| crystal | symmetry | functional | result |
|---|---|---|---|
| CsCu₃S₂ | P3̄m1 | PET-MAD-S 1.6 (machine-learned potential) | cell volume V (6 atoms) 161.8 Å³ |
| KMn₄As₃ | P4/mmm | r2SCAN | volume of the conventional unit cell (Z = 1) 176.2 Å³ |